First-principles data

HSE06 predicts that RbLu2CuSe3S (Cmcm) has a calculated E_g of 2.00 eV.

LDA predicts that NbPt3S4Se4 (P-6m2) has a calculated E_g of 0.00 eV.

r2SCANh predicts that GeSn4S2Te3 (I4/mmm) has a calculated E_g of 0.00 eV.

HSE06 predicts that LiCrPO4 (P2_1/m) has a calculated E_g of 4.23 eV.